Simulation summary

## tetragonal TiMoRh3Co3 in P-4m2
SevenNet-0 (machine-learned potential) results
volume of the unit cell (8 atoms): 105.6 Å³

## rhombohedral ordered In0.5Ga0.5S in R3m
r2SCAN+D3(BJ) results
volume of the unit cell (hexagonal axes, 12 atoms): 284.8 Å³

## tetragonal BaSrLaCa3 in I4/mmm
PET-OMat-S (machine-learned potential) results
volume of the unit cell: 1107 Å³
number of formula units Z: 4

## cubic Mn(CN)2 in P-43m
r2SCAN+rVV10 results
volume of the unit cell (Z = 2): 221.7 Å³